{"formula": "amorphous Si60Mg40 oxide", "xc": "r²SCAN+rVV10", "remark": "a learned potential made the glass", "specific heat capacity in the harmonic approximation at 100 K [kJ/(kg K)]": 0.275, "specific heat capacity in the harmonic approximation at 150 K [kJ/(kg K)]": 0.446, "specific heat capacity in the harmonic approximation at 200 K [kJ/(kg K)]": 0.587, "specific heat capacity in the harmonic approximation at 250 K [kJ/(kg K)]": 0.700, "specific heat capacity in the harmonic approximation at 300 K [kJ/(kg K)]": 0.791, "specific heat capacity in the harmonic approximation at 400 K [kJ/(kg K)]": 0.924}
{"formula": "amorphous 44.4ZrO2-32.1HfO2-14.2Nb2O5-9.3Al2O3 (mol%)", "xc": "r²SCAN+rVV10", "remark": "a learned potential made the glass", "specific heat capacity in the harmonic approximation at 100 K [kJ/(kg K)]": 0.155, "specific heat capacity in the harmonic approximation at 150 K [kJ/(kg K)]": 0.243, "specific heat capacity in the harmonic approximation at 200 K [kJ/(kg K)]": 0.313, "specific heat capacity in the harmonic approximation at 250 K [kJ/(kg K)]": 0.367, "specific heat capacity in the harmonic approximation at 300 K [kJ/(kg K)]": 0.406, "specific heat capacity in the harmonic approximation at 400 K [kJ/(kg K)]": 0.457}
{"formula": "amorphous 64.4ZnO-22.6MgO-7.9Ga2O3-5.1Al2O3 (mol%)", "xc": "r²SCAN+rVV10", "remark": "a learned potential made the glass", "specific heat capacity in the harmonic approximation at 500 K [kJ/(kg K)]": 0.657, "specific heat capacity in the harmonic approximation at 600 K [kJ/(kg K)]": 0.678}
{"formula": "Ni64Ir18P18 metallic glass", "xc": "r²SCAN", "remark": "a learned potential made the glass", "specific heat capacity in the harmonic approximation at 500 K [kJ/(kg K)]": 0.310, "specific heat capacity in the harmonic approximation at 600 K [kJ/(kg K)]": 0.313}